DFT results

r²SCAN+rVV10 with HSE06 band edges gives In_Cd in CdAlAsSe in R3m (growth conditions most conducive to defect formation) a defect formation energy of the +1 charge state for E_F at the valence band edge of -0.93 eV, a defect formation energy of the 0 charge state for E_F at the valence band edge of 1.06 eV and a defect formation energy of the -1 charge state for E_F at the valence band edge of 3.26 eV. r²SCAN+rVV10 gives K6CoSe4 in P63mc an average self-force constant of K of 33 N/m, an average self-force constant of Co of 98 N/m and an average self-force constant of Se of 67 N/m.